crystal & symmetry & system & functional & result \\
\hline
CaY3Fe & Pm-3m & - & r2SCAN meta-GGA & perceptual lightness L* 79; redness (a*) 3; CIE b* 4; colour coordinate C* (CIELAB) 5 \\
K2CdSnS4 & C2 & - & AM05 & volume per atom 29.2 Å³/atom \\
roquesite (copper indium disulfide) & - & at 300 kelvin & r2SCAN meta-GGA & size of cubic forces relative to harmonic forces in per cent for classical thermal motion 23; percentage share of four-phonon interactions in the scattering of heat-conducting phonons 22; coherence contribution to lattice thermal conductivity in percent 1 \\
Ba2TiMoO6 & I4/mmm & - & r²SCAN+U & electron effective mass 0.60 m_e \\